DFT results

V3S4 (space group P63/m), at 600 K
functional: r²SCAN
size of cubic forces relative to harmonic forces in per cent for classical thermal motion: 24
four-phonon percentage of the total scattering rate of heat-carrying phonons: 15
coherence contribution to lattice thermal conductivity in percent: 10

In2TeSe4 (space group I4/m), temperature: 600 K
functional: r2SCAN+rVV10
size of cubic forces relative to harmonic forces in per cent for classical thermal motion: 26
four-phonon percentage of the total scattering rate of heat-carrying phonons: 18
coherence contribution to lattice thermal conductivity in percent: 7

Ca6Se5 (space group C2/m), temperature: 300 K
functional: r2SCAN+rVV10
size of cubic forces relative to harmonic forces in per cent for classical thermal motion: 19
four-phonon percentage of the total scattering rate of heat-carrying phonons: 8

MnAs2O6 (space group P-31m), at 600 K
functional: r2SCAN+U
size of cubic forces relative to harmonic forces in per cent for classical thermal motion: 15
four-phonon percentage of the total scattering rate of heat-carrying phonons: 10
coherence contribution to lattice thermal conductivity in percent: 7

Sr2GaTaO6 (space group C2/m), temperature: 600 K
functional: r²SCAN
size of cubic forces relative to harmonic forces in per cent for classical thermal motion: 19
four-phonon percentage of the total scattering rate of heat-carrying phonons: 24
coherence contribution to lattice thermal conductivity in percent: 31

L12 VRh3, temperature: 300 K
functional: r²SCAN
size of cubic forces relative to harmonic forces in per cent for classical thermal motion: 15
four-phonon percentage of the total scattering rate of heat-carrying phonons: 25
coherence contribution to lattice thermal conductivity in percent: 1

Ho(OH)2Cl (space group P21/m), temperature: 300 K
functional: r2SCAN+rVV10
size of cubic forces relative to harmonic forces in per cent for classical thermal motion: 18

AgNiPd2O6 (space group C2/m), temperature: 600 K
functional: r2SCAN+U
size of cubic forces relative to harmonic forces in per cent for classical thermal motion: 21
four-phonon percentage of the total scattering rate of heat-carrying phonons: 18
coherence contribution to lattice thermal conductivity in percent: 15

La3GaO6 (space group Cmc21), temperature: 300 K
functional: r²SCAN
size of cubic forces relative to harmonic forces in per cent for classical thermal motion: 17
four-phonon percentage of the total scattering rate of heat-carrying phonons: 6
coherence contribution to lattice thermal conductivity in percent: 11

alpha-Bi2Ti4O11, temperature: 300 K
functional: r²SCAN
size of cubic forces relative to harmonic forces in per cent for classical thermal motion: 14
four-phonon percentage of the total scattering rate of heat-carrying phonons: 10
coherence contribution to lattice thermal conductivity in percent: 36

La4Si2O7S3 (space group I41/amd), temperature: 300 K
functional: r²SCAN
size of cubic forces relative to harmonic forces in per cent for classical thermal motion: 14
four-phonon percentage of the total scattering rate of heat-carrying phonons: 23
coherence contribution to lattice thermal conductivity in percent: 25

Sr2GaGeN (space group P21/m), temperature: 600 K
functional: r²SCAN
size of cubic forces relative to harmonic forces in per cent for classical thermal motion: 26
four-phonon percentage of the total scattering rate of heat-carrying phonons: 13
coherence contribution to lattice thermal conductivity in percent: 9